| Compound | Symmetry | Theory | Result |
|---|---|---|---|
| K-Yb-Mg-Bi compound K2YbMgBi2 | P-4m2, No. 115 | r²SCAN+rVV10 | mean on site force constant (K) 21 N/m; mean on site force constant (Yb) 88 N/m; mean on site force constant (Mg) 48 N/m; mean on site force constant (Bi) 68 N/m |
| strontium zinc cobalt fluoride SrZnCoF6 | P-31c, No. 163 | r²SCAN+U | mean on site force constant (Sr) 122 N/m; mean on site force constant (Zn) 184 N/m; mean on site force constant (Co) 217 N/m; mean on site force constant (F) 97 N/m |